First-principles data

Crystal	Space group	System	Method	Remark	Result
Ag₂Sb	C2/m	-	r2SCAN	-	nearest-neighbour bond length d(Ag–Sb) 2.89 Å; minimum Ag–Ag interatomic distance 2.90 Å
BaKPO₄	Pnma	at 300 K	r2SCAN	-	lattice thermal conductivity (κl) along [100] 1.2 W/m·K; b-direction phonon thermal conductivity kph 1.2 W/m·K; lattice thermal conductivity along [001] 1.1 W/m·K
BiCu₃Se₄	Pmn2₁	Cd dopant on a Cu site (site 1 of 2), 1 in 12	HSE06	-	electronic DOS in a window of about ±0.4 eV centered on the Fermi energy 0.320 states/eV per atom
BaBi₆O₂₀P₄(001) slab	P1̄	top layer Bi, then O, from the bulk band edges	r2SCAN	-	E_vac − E_VBM 6.14 eV
ZnCo₂Zr	P4/mmm	-	r2SCAN	-	nearest-neighbour bond length d(Co–Zn) 2.62 Å; nearest-neighbour bond length d(Zr–Co) 2.62 Å
BaFe(BO3)2	P-1	-	r²SCAN+U	-	energy above hull (E_hull) 85 meV per atom; calculated density 4.25 g/cm3
PuO2(O2)·4H2O	C2/c	-	r²SCAN+rVV10	-	DOS effective mass md* of the conduction band 13 m0; effective conduction band density of states (300 K) 1.1e+21 cm^-3; ΔE to next CB (same spin) 0.01 eV; E_CBM(opposite spin) − E_CBM 0.37 eV; DOS effective mass m*_DOS (holes) 22 m0; NV (300 K) 2.6e+21 cm^-3
In2Al3As3P2	Imm2	at 4 GPa	PBEsol	doubtful	⟨ε∞⟩ 9.991; directionally averaged long-wavelength refractive index 3.161